First-principles data

PBE run on WHf₃Si₄ (Pmm2) finished: unit-cell volume (Z = 1) = 137.4 Å³
r2SCAN run on GdBi11O12(CO3)(SO3)5 (P1) finished: volume of the unit cell (48 atoms) = 678.7 Å³
r2SCAN+rVV10 run on SiH (P3̄m1) finished: unit-cell volume (4 atoms) = 64.72 Å³, volume per atom = 16.18 Å³
r2SCAN+rVV10 run on RbK₃Pt₂C₄ (P2₁/m) finished: volume of the conventional unit cell = 476.2 Å³, number of atoms in the cell = 20
PET-OMat-S (machine-learned potential) run on Ag finished: volume of the conventional unit cell = 71.45 Å³, number of atoms in the cell = 4
r2SCAN run on SrBe₃O₄ (P6̄2c) finished: volume of the conventional unit cell = 162.6 Å³, number of atoms in the cell = 16, volume per atom = 10.16 Å³
PBEsol run on Mo₂AsP (P6̄m2) finished: unit-cell volume (4 atoms) = 59.85 Å³
LDA run on Ta₅VN₆ (P6̄) finished: conventional cell volume = 128.8 Å³, number of formula units Z = 1